- ZnHg3SeTe3 (#25), biaxially strained by +1.6% in the (001) plane: r2SCAN meta-GGA longest center-to-vertex distance in the Zn coordination polyhedron 2.691 angstrom, perpendicular strain ε_⊥ along the (001) normal -2.232 %